LDA predicts that ScAl<sub>2</sub>N<sub>3</sub> (#164) has a cell volume of 128.4 Å³ and a number of formula units Z of 2.